Simulation summary

When TiPdS2 [R-3m] is calculated with PET-OMat-S (machine-learned potential), the volume of the conventional unit cell (hexagonal axes, Z = 3) is 219.3 Å³.